Y-Sc-Ru-Rh compound YScRuRh [#216] | DFT (r2SCAN) | electrons per atom (filled shells, Y 4d): 2.1 | band centre from the Fermi level (filled shells, Y 4d): -2.31 eV | electrons per atom (filled shells, Sc 3d): 1.7 | band centre from the Fermi level (filled shells, Sc 3d): -1.94 eV | electrons per atom (filled shells, Ru 4d): 7.6 | band centre from the Fermi level (filled shells, Ru 4d): -1.65 eV
calcium copper silicide CaCuSi2 [#63] | DFT (r2SCAN) | electrons per atom (filled shells, Cu 3d): 9.7 | band centre from the Fermi level (filled shells, Cu 3d): -4.04 eV | electrons per atom (filled shells, Si 3p): 3.3 | band centre from the Fermi level (filled shells, Si 3p): -3.44 eV
cesium gold titanium telluride Cs2Au2TiTe4 [#21] | r2SCAN+rVV10 | electrons per atom (filled shells, Cs 5p): 6.0 | band centre from the valence band top (filled shells, Cs 5p): -8.99 eV | electrons per atom (filled shells, Au 5d): 9.8 | band centre from the valence band top (filled shells, Au 5d): -4.02 eV | electrons per atom (filled shells, Ti 3d): 2.9 | band centre from the valence band top (filled shells, Ti 3d): -1.84 eV
Ba-In-Sn compound BaInSn [#156] | DFT (r2SCAN) | electrons per atom (filled shells, Sn 5s): 1.4 | band centre from the Fermi level (filled shells, Sn 5s): -7.47 eV | electrons per atom (filled shells, Sn 5p): 3.2 | band centre from the Fermi level (filled shells, Sn 5p): -2.27 eV
Sc-Pd-Au compound Sc2Pd8Au [#12] | DFT (r2SCAN) | electrons per atom (filled shells, Sc 3d): 1.6 | band centre from the Fermi level (filled shells, Sc 3d): -2.84 eV | electrons per atom (filled shells, Pd 4d): 9.4 | band centre from the Fermi level (filled shells, Pd 4d): -2.76 eV | electrons per atom (filled shells, Au 5d): 9.7 | band centre from the Fermi level (filled shells, Au 5d): -4.24 eV
C18H28F6O6Zn [#2] | r2SCAN+rVV10 | electrons per atom (filled shells, O 2p): 4.8 | band centre from the valence band top (filled shells, O 2p): -3.95 eV | electrons per atom (filled shells, F 2p): 5.1 | band centre from the valence band top (filled shells, F 2p): -6.25 eV
yttrium indium germanide Y3In4Ge [#140] | DFT (r2SCAN) | electrons per atom (filled shells, Y 4d): 2.2 | band centre from the Fermi level (filled shells, Y 4d): -1.91 eV | electrons per atom (filled shells, In 5s): 1.1 | band centre from the Fermi level (filled shells, In 5s): -5.65 eV | electrons per atom (filled shells, In 5p): 2.1 | band centre from the Fermi level (filled shells, In 5p): -2.59 eV
gadolinium copper sulfide GdCuS2 [#14] | DFT (r2SCAN) | electrons per atom (filled shells, Gd 5d): 1.9 | electrons per atom (filled shells, Gd 4f): 7.1 | band centre from the valence band top (filled shells, Gd 4f): -5.06 eV | electrons per atom (filled shells, Cu 3d): 9.7 | band centre from the valence band top (filled shells, Cu 3d): -2.12 eV | electrons per atom (filled shells, S 3p): 4.8
Nb-Rh-Pt compound NbRh6Pt2 [#12] | DFT (r2SCAN) | electrons per atom (filled shells, Nb 4d): 4.0 | band centre from the Fermi level (filled shells, Nb 4d): -3.22 eV | electrons per atom (filled shells, Rh 4d): 8.2 | band centre from the Fermi level (filled shells, Rh 4d): -2.84 eV | electrons per atom (filled shells, Pt 5d): 8.8 | band centre from the Fermi level (filled shells, Pt 5d): -3.93 eV
C13H10N4S [#15] | r2SCAN+rVV10 | electrons per atom (filled shells, C 2p): 2.7 | band centre from the valence band top (filled shells, C 2p): -5.48 eV | electrons per atom (filled shells, H 1s): 0.7 | band centre from the valence band top (filled shells, H 1s): -6.48 eV | electrons per atom (filled shells, N 2p): 2.7 | band centre from the valence band top (filled shells, N 2p): -5.75 eV
(O2)SnF5 [#5] | r2SCAN+rVV10 | electrons per atom (filled shells, F 2p): 5.6 | band centre from the valence band top (filled shells, F 2p): -1.62 eV
Ti-Rh-Pt-In compound Ti3RhPtIn3 [#174] | DFT (r2SCAN) | electrons per atom (filled shells, In 5s): 1.1 | band centre from the Fermi level (filled shells, In 5s): -6.24 eV | electrons per atom (filled shells, In 5p): 2.4 | band centre from the Fermi level (filled shells, In 5p): -3.32 eV
Ti5NbIn6 [Immm] | DFT (r2SCAN) | electrons per atom (filled shells, Ti 3d): 2.9 | band centre from the Fermi level (filled shells, Ti 3d): -1.38 eV | electrons per atom (filled shells, Nb 4d): 4.5 | band centre from the Fermi level (filled shells, Nb 4d): -1.83 eV | electrons per atom (filled shells, In 5s): 1.1 | band centre from the Fermi level (filled shells, In 5s): -6.41 eV
Ti-Pd-Ag compound Ti3Pd12Ag [#123] | DFT (r2SCAN) | electrons per atom (filled shells, Ti 3d): 2.6 | band centre from the Fermi level (filled shells, Ti 3d): -2.56 eV | electrons per atom (filled shells, Pd 4d): 9.3 | band centre from the Fermi level (filled shells, Pd 4d): -2.94 eV | electrons per atom (filled shells, Ag 4d): 9.8 | band centre from the Fermi level (filled shells, Ag 4d): -4.21 eV
Rb2AuSbS4 [#57] | r2SCAN+rVV10 | electrons per atom (filled shells, Sb 5p): 2.5 | electrons per atom (filled shells, S 3p): 4.8 | band centre from the valence band top (filled shells, S 3p): -1.95 eV
HfIrPdGa [I-4m2] | DFT (r2SCAN) | electrons per atom (filled shells, Ga 4s): 1.1 | band centre from the Fermi level (filled shells, Ga 4s): -7.59 eV | electrons per atom (filled shells, Ga 4p): 2.4 | band centre from the Fermi level (filled shells, Ga 4p): -4.00 eV
AgIn2SbO6 [R3] | DFT (r2SCAN) | electrons per atom (filled shells, Sb 5s): 0.7 | band centre from the valence band top (filled shells, Sb 5s): -8.63 eV | electrons per atom (filled shells, Sb 5p): 1.1 | band centre from the valence band top (filled shells, Sb 5p): -5.20 eV | electrons per atom (filled shells, O 2p): 5.0 | band centre from the valence band top (filled shells, O 2p): -3.30 eV
rubidium tin fluoride Rb3SnF7 [#8] | DFT (r2SCAN) | electrons per atom (filled shells, F 2p): 5.7 | band centre from the valence band top (filled shells, F 2p): -1.81 eV
lanthanum tin carbide La3SnC [#2] | DFT (r2SCAN) | electrons per atom (filled shells, La 5d): 2.1 | band centre from the Fermi level (filled shells, La 5d): -1.77 eV | electrons per atom (filled shells, La 4f): 0.2 | band centre from the Fermi level (filled shells, La 4f): -1.41 eV | electrons per atom (filled shells, Sn 5s): 1.4 | band centre from the Fermi level (filled shells, Sn 5s): -6.91 eV
Sr-Pt-In compound Sr3Pt7In2 [#166] | DFT (r2SCAN) | electrons per atom (filled shells, Pt 5d): 9.2 | band centre from the Fermi level (filled shells, Pt 5d): -3.09 eV | electrons per atom (filled shells, In 5s): 1.2 | band centre from the Fermi level (filled shells, In 5s): -6.42 eV | electrons per atom (filled shells, In 5p): 2.3 | band centre from the Fermi level (filled shells, In 5p): -3.94 eV
Ca2NiRuGe2 [P-4m2] | DFT (r2SCAN) | electrons per atom (filled shells, Ge 4p): 3.4 | band centre from the Fermi level (filled shells, Ge 4p): -3.13 eV
nickel palladium nitride Ni4PdN [#15] | DFT (r2SCAN) | electrons per atom (filled shells, Ni 3d): 8.8 | band centre from the Fermi level (filled shells, Ni 3d): -1.89 eV | electrons per atom (filled shells, Pd 4d): 9.4 | band centre from the Fermi level (filled shells, Pd 4d): -2.92 eV | electrons per atom (filled shells, N 2p): 4.2 | band centre from the Fermi level (filled shells, N 2p): -7.42 eV
Pd-Au-In compound Pd5Au2In [#139] | DFT (r2SCAN) | electrons per atom (filled shells, In 5p): 1.9 | band centre from the Fermi level (filled shells, In 5p): -3.59 eV
cesium cadmium tin fluoride Cs2CdSnF6 [#123] | DFT (r2SCAN) | electrons per atom (filled shells, Cs 5p): 5.9 | band centre from the valence band top (filled shells, Cs 5p): -8.80 eV | electrons per atom (filled shells, Cd 4d): 9.9 | band centre from the valence band top (filled shells, Cd 4d): -8.71 eV | electrons per atom (filled shells, Sn 5s): 1.8 | band centre from the valence band top (filled shells, Sn 5s): -4.58 eV